First-principles data

| Compound | Space group | Functional | Result |
|---|---|---|---|
| cubic Al5S8 | F-43m, #216 | r2SCAN | unscreened Drude plasma frequency ħω_p 1.46 eV; α_s (opaque sample) 82 %; luminous transmittance T_lum for a 10 nm thin film 95 %; ⟨ε_2^inter⟩ (800–2500 nm) 5.2 |
| tetragonal Pd9TiLa2 | P4/mmm, #123 | r2SCAN | unscreened Drude plasma frequency ħω_p 3.59 eV; energy of the lowest plasmon mode 10.01 eV; α_s (opaque sample) 49 %; luminous transmittance T_lum for a 10 nm thin film 19 %; hyperbolic window width 0.00 eV; ⟨ε_2^inter⟩ (800–2500 nm) 15 |
| Mg2Pt4In3 | Cmce | r2SCAN | unscreened Drude plasma frequency ħω_p 4.52 eV; lowest unscreened intraband plasma energy over electric-field directions 3.53 eV; energy of the lowest plasmon mode 12.23 eV; negative of the ratio of the real to the imaginary part of the permittivity at 633 nm 0.63; α_s (opaque sample) 32 %; luminous transmittance T_lum for a 10 nm thin film 32 % |
| FeNi2ZnC | P4/mmm | r2SCAN | unscreened Drude plasma frequency ħω_p 2.67 eV; lowest unscreened intraband plasma energy over electric-field directions 2.27 eV; energy of the lowest plasmon mode 16.92 eV; negative of the ratio of the real to the imaginary part of the permittivity at 633 nm 0.13; α_s (opaque sample) 46 %; luminous transmittance T_lum for a 10 nm thin film 34 % |